Formula, Theory, Remark, Vibrational entropy at 300 K [k_B per atom], Zero-point energy [meV/atom]
SiO₁.₁₁N₀.₆ glass, r2SCAN+rVV10, a learned potential made the glass, 1.44, 108
Ge₁₈Sb₁₉Te₁₈Se₄₅ glass (at.%), r2SCAN+rVV10, a learned potential made the glass, 5.29, 23.6